According to DFT (PBEsol), BaPt2 (Fd-3m) (wavelength: 633, thickness: 10) has a smallest principal plasma frequency ħω_p of 3.73 eV, a second-highest principal plasma energy divided by the highest of 1, a reflectance R at λ = 633 nm of 59 %, a localized surface plasmon resonance quality factor −ε$_1$/ε$_2$ at 633 nm of 0.00, a perceptual lightness L* of 83 and a CIELAB red–green component of -9.

According to r2SCAN+rVV10, tetragonal ThZr$_3$Bi (I4/mmm, No. 139) has a volume per atom of 26.4 Å^3/atom.

In the lab, CsH (Fm-3m) shows a band gap of 4.4 eV (at zero pressure). According to QSGW with the vertex, NaCl-type CsH has a bandgap E$_g$ (QSGW + vertex) of 4.56 eV and a lowest direct QP bandgap (QSGW incl. vertex correction) of 4.56 eV.

At the r2SCAN meta-GGA level, monoclinic Pd$_3$Zn$_4$ (C2/m, No. 12) shows a formation energy per atom of -0.49 eV atom⁻¹.

According to r2SCAN, Ga-doped GeSi (50% Si, [Ga] = 10^20.22 cm⁻³) grown at 600 °C has a log10 of the hole concentration in cm⁻³ of 20.22, an acceptor energy level of 0.0241 eV and a thermodynamic supersaturation of -0.0607 eV.

At the r2SCAN meta-GGA level, cubic BaInO$_3$ (Pm$\bar{3}$m, No. 221) shows a maximum magnetic moment on an individual atom of 0.33 μB, a saturation magnetic polarisation J$_s$ of 0.15 T, an absolute spin polarisation at the Fermi level of 100 % and a FM stabilisation energy against the most favourable competing order of 22 meV per magnetic atom.

At the r2SCAN meta-GGA level, trigonal BaFeMo$_2$O$_8$ (P$\bar{3}$m1, No. 164) shows a volume per atom of 16.8 Å^3/atom.

According to PET-OMAD-S (machine-learned potential), cubic TaRu$_3$ (Pm$\bar{3}$m, No. 221) has a volume per atom of 14.3 Å^3/atom.